Formula	Space group	Functional	Result
Nb4BiSe8	Imm2, #44	r²SCAN	occupation n_6s per Bi atom 1.9; band center ε_6s − EF of occupied Bi states -11.11 eV; occupation n_6p per Bi atom 2.4; occupation n_4d per Nb atom 4.1; band center ε_4d − EF of occupied Nb states -2.65 eV; occupation n_4p per Se atom 4.4
RhFeZr4	I422, #97	r²SCAN	principal EFG component Vzz at the Zr site -7.85 ×10²¹ V/m²; asymmetry parameter of the electric field gradient at Zr 0.79; magnitude of the Zr quadrupole coupling constant 33.4 MHz; highest nuclear quadrupole resonance frequency of zirconium 9.15 MHz; principal EFG component Vzz at the Fe site -0.83 ×10²¹ V/m²; asymmetry parameter of the electric field gradient at Fe 0.00